HSE12 gives hexagonal Co2ZrSb in P63/mmc, hexagonal a conventional cell volume (8 atoms) of 120.8 Å³.